Simulation summary

formula; symmetry; system; method; remark; result
ZrSiO₄ (zirconium(IV) silicate); I4₁/amd; -; r²SCAN; -; average linear CTE at 1300 K 4.6 ×10⁻⁶ K⁻¹
Ba₂Cu₂In; C2/c; -; r²SCAN; -; "interband ε2 at 3 eV 6.8; interband ε2 at 5 eV 4.0"
PdSiSb; P2₁/c; -; r²SCAN; -; "bare conduction-electron plasma energy Ep 1.62 eV; lowest bare plasma energy over all polarisations 1.54 eV; lowest plasmon excitation energy 17.95 eV; fraction of incident sunlight absorbed by an opaque specimen 43 %; fraction of daylight transmitted by a 10-nm-thick film 12 %; width of the hyperbolic region 0.00 eV"
In₃Te₄; C2/m; -; r²SCAN; -; near-Fermi-level density of states (DOS, window half-width ≈ 0.2 eV) 0.270 states/eV per atom
Sc in place of Ti at the interface of TiSi(111) on Si(001); -; 1.12×10¹⁴ per cm²; HSE06; "an idealized interface; the same calculation in r2SCAN failed its lab check"; "energy to transfer the dopant from the TiSi interior to the interface -0.74 eV; change in electron barrier height upon doping 0.02 eV"
CeCuSn; P6₃mc; -; r²SCAN; -; "occupation n_5d per Ce atom 2.2; mean energy of the filled cerium 5d states measured from the Fermi level -2.37 eV; occupation n_4f per Ce atom 1.2; mean energy of the filled cerium 4f states measured from the Fermi level -0.48 eV; occupation n_3d per Cu atom 9.7; mean energy of the filled copper 3d states measured from the Fermi level -3.14 eV"
BaBeTe₂; I4̄2d; -; r²SCAN+rVV10; -; total magnetic moment per atom 0.0 Bohr magnetons per atom
Sr₂NiAuSn₄; Amm2; -; r²SCAN; -; ρ × λ (worst axis) 35.9 ×10⁻¹⁶ Ω m²
NaAc₂US₆; R3; -; r²SCAN+rVV10; -; magnitude of ms(U) with SOC 1.06 μ_B
Ba₃SnN (213̄0); P6₃/mmc; -; r²SCAN+rVV10; -; electron work function 2.4 eV
RbTmS₂; R3̄m; absolute temperature 300 K; r²SCAN+rVV10; -; "κ_lat 5.0 W/(m K); isotope-pure lattice thermal conductivity (LTC) 5.1 W/(m K); κL at 100 nm grain size 3.6 W/(m K); lattice thermal diffusivity 3.3 mm²/s; ρc_v 1.50 MJ/(m³ K); mode-heat-capacity-weighted average anharmonic linewidth as a percentage of frequency 1.5"
Ag3Cu3P2S8; P1; Ho on Ag's site, site 1a at 0.48 0.3 0.49; r²SCAN with HSE06 band edges; -; emission FWHM at 300 K for electron capture in charge state +2 0.32 eV
CaScCuSe₃; P2₁/m; neutral Sc vacancy defect (Vac_Sc), 24-atom host supercell; r²SCAN+D3(BJ); -; "computed maximum bandgap in the neighbourhood of the Fermi energy 0.823 eV; computed ε(lowest unoccupied) − ε(highest occupied) 0.000 eV"
Co₃Ni₂; C2/m; -; PBEsol; -; enthalpy of formation 0.0 eV/atom
Bi₂Se₃O₁₀ (100)/HoN (100) interface; -; -; r²SCAN+rVV10; -; "W_sep 1.18 J/m^2; d_min (film–substrate) 1.84 Å; interface dipole barrier 2.50 eV"
LaYIn₂Bi₄; Pm; -; r²SCAN+rVV10; -; enthalpy of formation -0.6 eV/atom
Ba₂Ir₃Al₉; C2/c; -; r²SCAN; -; ρ × λ (worst axis) 82.9 ×10⁻¹⁶ Ω m²
Nb₂Sn₃ (001); Cmce; 14.2-Å-thick slab; r²SCAN; -; "avg. NN distance rNN 2.811 Å; film thickness (nucleus to nucleus) 13.88 Å; shortest interatomic distance 2.590 Å"
Sc3RuIr2Ge3; Amm2; -; r²SCAN; -; "R at λ = 450 nm 44 %; R at λ = 550 nm 41 %; R at λ = 633 nm 50 %; R at λ = 650 nm 52 %"
MnFe₂Pt; R3̄m; -; PBEsol; not the ground state; bulk elastic modulus 179 GPa
WB (001)/ZrN (100) interface, coincidence cell 2; -; -; r²SCAN+rVV10; -; "W_sep 2.69 J/m^2; d_min (film–substrate) 2.33 Å; contact potential difference (CPD) 2.56 eV"
Rb2Sr2NpS6; C2/m; -; r²SCAN+rVV10; -; "Vzz(Rb) -4.24 ×10²¹ V/m²; asymmetry parameter of the electric field gradient at Rb 0.44; magnitude of the Rb quadrupole coupling constant 13.7 MHz; highest pure quadrupole resonance frequency of rubidium 7.06 MHz; Vzz(Sr) 3.47 ×10²¹ V/m²; asymmetry parameter of the electric field gradient at Sr 0.07"
Ra₂IBrF₂; P4mm; -; r²SCAN with spin–orbit coupling; -; "SOC-induced valence-band spin splitting 0.00 meV; spin splitting ΔCB 0.00 meV"
Ta₃C₂ (101̄0); P6₃mc; -; r²SCAN; -; electron work function 4.0 eV